Computed values

When GaAlSe₃ (#155) is calculated with r²SCAN, the wavenumber of the lowest-lying optical phonon at the Brillouin zone centre (negative if imaginary) is 72.46 cm-1, the orientation-averaged linear thermal expansion coefficient α_L(300 K) is 11.98 ppm/K, the Grüneisen γ(300 K) is 1.543, the C_p(300 K) is 119.10 J/(mol K) and the third-law entropy at 298.15 K is 166.30 J/(mol K).
We ran PBEsol+DMFT on YCo₂Ge₂ (#139) ((001)-plane biaxial strain: +1.5%) and found that its electronic heat capacity coefficient is 12.650 mJ/(mol K²).
We ran GGA-PBEsol on Ga2BSb3 (P3m1) and found that its wavenumber of the lowest-lying optical phonon at the Brillouin zone centre (negative if imaginary) is 39.24 cm-1, its orientation-averaged linear thermal expansion coefficient α_L(300 K) is 6.833 ppm/K, its in-plane (⊥ c) coefficient of linear thermal expansion at 300 K is 7.113 ppm/K, its CTE ∥ c at 300 K is 6.273 ppm/K, its Grüneisen γ(300 K) is 0.836 and its C_p(300 K) is 137.28 J/(mol K).
We ran r²SCAN on Cu₃Sn alloyed with Al at 4 of 10 Sn positions and found that its volume change relative to the constituent elements is -7.23 %, its enthalpy of formation is -0.0759 eV/atom and its energy relative to competing phases is 0.0204 eV/atom.
We ran r²SCAN on Ti₈Ir₂Ga (#12) and found that its hull distance is 57 meV/atom, its atomization energy per atom is 5.48 eV/atom, its D(E_F) is 0.65 per eV per atom, its γ_band is 16.8 mJ/(mol K²), its density is 7.97 g/cm^3 and its formation energy per atom including spin-orbit coupling is -0.514 eV/atom.
We ran r²SCAN, harmonic on NbSi (#63) and found that its ω_upper/ω_lower of the lowest phonon gap (r2SCAN, 1 if none) is 1.37, its zero-point energy E_ZP from r2SCAN phonons is 49.0 meV/atom and its harmonic vibrational entropy at 298 K from r2SCAN is 47.6 J/(mol K).
When Ni9Ge2Si (P4/mmm) is calculated with r²SCAN, the hull distance is 0.0 meV/atom, the atomization energy per atom is 4.83 eV/atom, the D(E_F) is 0.49 per eV per atom, the γ_band is 13.7 mJ/(mol K²) and the density is 8.98 g/cm^3.
When Fe₂Ni₅Ga (#69) is calculated with r²SCAN, the hull distance is 30 meV/atom, the atomization energy per atom is 4.60 eV/atom, the D(E_F) is 0.61 per eV per atom, the γ_band is 11.60 mJ/(mol K²) and the density is 8.82 g/cm^3.
When K₂Ba₂SCl₄ (#8) is calculated with PET-MAD, harmonic, at constant volume, on a structure that the potential relaxed and DFT didn't, the constant-volume heat capacity C_V at 298 K (MLIP, harmonic approximation) is 216.9 J/(mol K).
We ran r²SCAN on Bi₂CuO₄ (copper bismuthate) (#130) and found that its molar heat capacity at constant volume at 50 K is 36.4 J/(mol K), its molar heat capacity at constant volume at 100 K is 72.8 J/(mol K), its molar heat capacity at constant volume at 200 K is 121.1 J/(mol K), its molar heat capacity at constant volume at 298 K is 144.9 J/(mol K), its molar heat capacity at constant volume at 600 K is 165.9 J/(mol K) and its molar heat capacity at constant volume at 1000 K is 171.5 J/(mol K).
We ran r²SCAN on Ni₃GeB (#194) and found that its hull distance is 97 meV/atom, its atomization energy per atom is 5.01 eV/atom, its D(E_F) is 0.37 per eV per atom, its γ_band is 4.35 mJ/(mol K²) and its density is 8.26 g/cm^3.
When Ag₄BrCl₆ (#8) is calculated with r²SCAN+rVV10, the hull distance is 80 meV/atom, the atomization energy per atom is 2.50 eV/atom, the D(E_F) is 0.60 per eV per atom, the γ_band is 15.4 mJ/(mol K²) and the density is 4.34 g/cm^3.
When Ba₂Pd₄InAs₃ (#115) is calculated with r²SCAN, the hull distance is 74 meV/atom, the atomization energy per atom is 3.94 eV/atom, the D(E_F) is 0.60 per eV per atom, the γ_band is 14.2 mJ/(mol K²) and the density is 7.92 g/cm^3.
When Ni₂Pt₅Ge (#55) is calculated with r²SCAN, the hull distance is 34 meV/atom, the atomization energy per atom is 5.40 eV/atom, the D(E_F) is 0.42 per eV per atom, the γ_band is 7.84 mJ/(mol K²), the density is 17.03 g/cm^3 and the formation energy per atom including spin-orbit coupling is -0.184 eV/atom.
We ran PBEsol+DMFT on HfTi₂Se₆ (#12) ((001)-plane biaxial strain: -1.6%) and found that its electronic heat capacity coefficient is 0.936 mJ/(mol K²).
We ran r²SCAN on IrSb₂O₆ (#136) and found that its hull distance is 118 meV/atom, its atomization energy per atom is 4.45 eV/atom, its D(E_F) is 0.18 per eV per atom, its γ_band is 3.69 mJ/(mol K²), its density is 8.14 g/cm^3 and its formation energy per atom including spin-orbit coupling is -1.196 eV/atom.
We ran r²SCAN on TiRh₃ (#221) and found that its phonon entropy at 50 K is 6.8 J/(mol K), its phonon entropy at 100 K is 34.8 J/(mol K), its phonon entropy at 200 K is 87.6 J/(mol K), its phonon entropy at 298 K is 123.6 J/(mol K), its phonon entropy at 600 K is 191.2 J/(mol K) and its phonon entropy at 1000 K is 241.6 J/(mol K).
When LaSiB (#187) is calculated with r²SCAN, the hull distance is 101 meV/atom, the atomization energy per atom is 5.56 eV/atom, the D(E_F) is 0.20 per eV per atom, the γ_band is 1.41 mJ/(mol K²) and the density is 5.65 g/cm^3.
We ran PBEsol+DMFT on Co2ZnSn (Fm-3m) (+0.8% biaxial strain in the (110) plane) and found that its electronic heat capacity coefficient is 14.796 mJ/(mol K²).
When La₃Au₄Si₂ (#12) is calculated with r²SCAN, the hull distance is 6 meV/atom, the atomization energy per atom is 4.78 eV/atom, the D(E_F) is 0.31 per eV per atom, the γ_band is 6.57 mJ/(mol K²), the density is 9.81 g/cm^3 and the formation energy per atom including spin-orbit coupling is -0.940 eV/atom.
We ran GGA-PBEsol on ordered PbGe₀.₅Sn₀.₅ (#115) and found that its wavenumber of the lowest-lying optical phonon at the Brillouin zone centre (negative if imaginary) is 20.50 cm-1, its orientation-averaged linear thermal expansion coefficient α_L(300 K) is 4.064 ppm/K, its Grüneisen γ(300 K) is 0.396, its C_p(300 K) is 48.94 J/(mol K) and its third-law entropy at 298.15 K is 99.00 J/(mol K).
We ran r²SCAN on TiPdZn (#194) and found that its hull distance is 0.0 meV/atom, its atomization energy per atom is 3.94 eV/atom, its D(E_F) is 0.46 per eV per atom, its γ_band is 3.27 mJ/(mol K²) and its density is 8.25 g/cm^3.
We ran r²SCAN+rVV10 on amorphous Hf₀.₅₄Zr₀.₄₆O₂ (remark: a learned potential made the glass) and found that its vibrational entropy at 300 K is 2.35 k_B per atom and its energy of zero-point motion is 67.9 meV/atom.
When BaAg₃Zn (#194) is calculated with r²SCAN, the hull distance is 102 meV/atom, the atomization energy per atom is 2.55 eV/atom, the D(E_F) is 0.40 per eV per atom, the γ_band is 4.75 mJ/(mol K²) and the density is 7.39 g/cm^3.
We ran r²SCAN on Ca₂Pt₄Ga₃As (#115) and found that its hull distance is 61 meV/atom, its atomization energy per atom is 4.73 eV/atom, its D(E_F) is 0.29 per eV per atom, its γ_band is 6.9 mJ/(mol K²), its density is 10.17 g/cm^3 and its formation energy per atom including spin-orbit coupling is -0.883 eV/atom.
When Ba₃Sr₄O₇ (#166) is calculated with r²SCAN+rVV10, harmonic, the ω_upper/ω_lower of the lowest phonon gap (r2SCAN, 1 if none) is 1, the zero-point energy E_ZP from r2SCAN phonons is 36.8 meV/atom and the harmonic vibrational entropy at 298 K from r2SCAN is 427 J/(mol K).
When PtNi2 (I41/amd) is calculated with PBEsol+DMFT, the electronic heat capacity coefficient is 27.723 mJ/(mol K²).
When V₇W₂Mo₂ (#12) is calculated with r²SCAN, the hull distance is 6 meV/atom, the atomization energy per atom is 5.53 eV/atom, the D(E_F) is 0.97 per eV per atom, the γ_band is 25.2 mJ/(mol K²), the density is 9.77 g/cm^3 and the formation energy per atom including spin-orbit coupling is -0.078 eV/atom.
When MgMnPdPt (I-4m2) is calculated with r²SCAN, the hull distance is 24 meV/atom, the atomization energy per atom is 4.40 eV/atom, the D(E_F) is 0.22 per eV per atom, the γ_band is 2.04 mJ/(mol K²), the density is 10.41 g/cm^3 and the formation energy per atom including spin-orbit coupling is -0.704 eV/atom.
We ran r²SCAN on Li2ScPaS4 (P2/m) and found that its hull distance is 53 meV/atom, its atomization energy per atom is 5.01 eV/atom, its D(E_F) is 0.38 per eV per atom, its γ_band is 7.04 mJ/(mol K²), its density is 4.49 g/cm^3 and its formation energy per atom including spin-orbit coupling is -1.837 eV/atom.
When ordered AgI₀.₇₅Br₀.₂₅ (#121) is calculated with r²SCAN+rVV10, the phonon entropy at 50 K is 35.2 J/(mol K), the phonon entropy at 100 K is 61.8 J/(mol K), the phonon entropy at 200 K is 94.0 J/(mol K), the phonon entropy at 298 K is 113.4 J/(mol K), the phonon entropy at 600 K is 148.0 J/(mol K) and the phonon entropy at 1000 K is 173.4 J/(mol K).
When Ge3N4 (P63/m) is measured, the bulk modulus is 218 GPa (β). When Ge3N4 (hexagonal) is measured, the density is 5.25 g/cm³ (powder, 298 K). We ran r²SCAN on β-germanium(IV) nitride (Ge3N4) and found that its average atomic volume at 300 K is 12.41 Å³ per atom, its theoretical density at a temperature of 300 K is 5.24 g/cm^3, its B_static is 199 GPa, its 0 K bulk modulus is 194 GPa, its 300 K bulk modulus is 194 GPa and its C_p(300 K) is 115.5 J/(mol K).